DFT results

Calculations on C28H32MnN10O8 (space group P-1) with r2SCAN + spin-orbit coupling yield a magneto-crystalline anisotropy energy E_MCA of 0.014 meV per magnetic atom and a total spin magnetisation (μ₀M_spin) of 0.08 T.
Calculations on MnFe5 (space group Cmmm) with r2SCAN + spin-orbit coupling yield a magneto-crystalline anisotropy energy E_MCA of 0.015 meV per magnetic atom, a μ₀H_a of 0.18 T, a hardness parameter κ of 0.19, a BH_max limit of 365 kJ/m³ and a total spin magnetisation (μ₀M_spin) of 2.68 T.